First-principles data

DFT (PBEsol) predicts that As2 Ba1 Ru1 (space group R-3m) (remark: without LO-TO splitting) has a highest zone-center phonon frequency of 216 cm⁻¹.
DFT (r2SCAN) predicts that ordered ScPtGa0.5Al1.5 (space group Cm) has an electrons per atom (filled shells, Ga 4p) of 2.5, a band centre from the Fermi level (filled shells, Ga 4p) of -3.28 eV, an electrons per atom (filled shells, Al 3p) of 2.3 and a band centre from the Fermi level (filled shells, Al 3p) of -3.38 eV.